| formula | symmetry | method | remark | enthalpy of mixing ΔH_mix from the P21/m end members HgSnS and CdSnS [meV/atom] |
|---|---|---|---|---|
| CdHg3Sn4S4 | Cm | r2SCAN | doubtful: it includes the strain energy of another functional's geometry | 6.303 |